Calculated properties

NbS [P-6m2], (0001) surface, ending in half a plane of S over Nb by r2SCAN => half the trace of the surface stress tensor (tensile positive) 2.6 N/m
Ba₂PdPtSn₄ [Amm2, No. 38] by PBEsol => DOS within ~0.2 eV of EF 0.363 states/eV per atom
Br₁₂Cs₃Sn₄ [Im3̄m, No. 229] by r2SCAN+rVV10 => average interband ε₂ between 800 and 2500 nm 0.06
As₅UY₄ [I4/m, No. 87] by r2SCAN => ΔEf -1.69 eV per atom